1. SbRh3 [Pm-3m]: optB88-vdW (remark: doubtful: it includes the strain energy of another functional's geometry) ΔHf -0.12 eV per atom
2. Au3La3Mg2Sn [Amm2]: DFT (r2SCAN) ε2 at 3 eV excluding the intraband (Drude) term 10, ε2 at 5 eV excluding the intraband (Drude) term 6.9
3. F9Mn2Tl3V [P-3m1]: r2SCAN+U Mn-projected spin moment magnitude from a calculation with spin-orbit coupling 4.26 Bohr magnetons, V-projected spin moment magnitude from a calculation with spin-orbit coupling 2.28 Bohr magnetons, total ms (with SOC) 3.00 μB per formula unit
4. SnIrTeSe6 [P-1]: r2SCAN+rVV10 ΔHf -0.23 eV per atom
5. BiNi2Si2Ti [P4mm]: DFT (r2SCAN) V/N 16.2 Å^3/atom
6. Pnma PtSi(101) on P6/mmm YCu5(10-10): r2SCAN+rVV10 work of separation (WoS) 3.21 J m-2, minimum distance across the interface d_min 2.42 Å, contact potential difference 1.70 eV
7. LiScSe4Zn2 [I-42m]: DFT (PBEsol) static dielectric constant κ 9.6
8. Ba2H8KRh [P-3m1]: hybrid DFT (HSE06) calculated direct band gap 3.51 eV, calculated band gap including spin-orbit coupling 2.67 eV
9. Lu4O9Sr3 [R32]: DFT (r2SCAN) V/N 15.4 Å^3/atom
10. H3NiO7STb [Pnma]: r2SCAN+U shifted to the HSE06 gap n(0) 1.70, ion-clamped dielectric constant 2.89, index of refraction at 589 nm 1.71, birefringence in the long-wavelength limit 0.020, birefringence at 589 nm 0.021, Abbe's number 66
11. YSc2AlN4 [R-3m], -0.8% biaxial strain in the (10-10) plane: DFT (PBEsol) min. optical phonon freq. at Γ (imag. as negative) 140.7 cm^-1
12. C18H15Cl3N2Zn [P-1]: r2SCAN+SOC r2SCAN gap with SOC 2.51 eV